r2SCAN predicts that AcTcPO in P4/nmm has a minimum Tc–P interatomic distance of 2.35 Å and a minimum Ac–O interatomic distance of 2.46 Å.